DFT results

TlBiCu2Cl6 [R-3, #148] was studied in r2SCAN+rVV10, where its hole mass (in the ab plane) equals 6.5 m_e and its hole mass (along c) equals 13 m_e.